Experimentally, PbS (Fm-3m) has a static permittivity of 169 (rock salt). Within r2SCAN+rVV10, B1 PbS is found to have a static dielectric constant of 193.

TlGaCl4 (I41/a) was studied in an optimally tuned hybrid with spin-orbit coupling, where its computed band gap equals 6.6 eV.

Within r2SCAN, LaTh2Ni2 (R-3m) is found to have a volume of 27 Å³/atom.

Na2HgO2 (I4/mmm) (-1.5% biaxial strain in the (001) plane) was studied in PBE+D3(BJ) (remark: doubtful), where its hole mass (harmonic mean over directions) equals 1.847 m_e.

When Ca2Nb2O7 (phase not stated) is measured, the density is 4.39 g/cm³. Within r2SCAN, Ca2Nb2O7 (Pna21) is found to have a density of 4.41 g/cm³, an energy above competing phases of 38 meV/atom and a cohesive energy of 6.52 eV/atom.

HfTa3B4 (Pm) was studied in r2SCAN, where its volume equals 12 Å³/atom.

TiVRuGa (F-43m) was studied in r2SCAN, where its volume equals 14 Å³/atom.

AlSb, doped with 10^17.5 cm⁻³ Zn, grown at 400 °C with anion share 0.66 and 10^−1 bar of hydrogen, annealed at 400 °C was studied in VASP (PBEsol with hybrid band edges), where its log10 of the holes per cm³ equals 17.43, its log10 of the compensating charge per cm³ equals 13.03 and its supersaturation equals -0.328 eV.

Sr2HoRuO6 (P21/c) was studied in PBE (remark: 4f moments left out), where its magnetic moment equals 0.0 μB/atom.

Na4CdAs2 (R-3m) was studied in HSE06, where its magnetic moment equals 0.0 μB/atom.

Within r2SCAN+rVV10, LiBeSb (P63mc) is found to have an electron mass in the lightest direction of 0.26 mₑ, an electron mass in the heaviest direction of 1.43 mₑ, a density-of-states mass of the electrons of 1.41 mₑ, an electrons' distance to the next band at their edge of 1.04 eV, an electrons' least distance to the next band, among the states near their edge of 0.65 eV and a distance from the electrons' edge to the other spin's of 0.00 eV.

Within HSE06, KMg2Zn2P3 (R-3m) is found to have a computed band gap of 0.9 eV.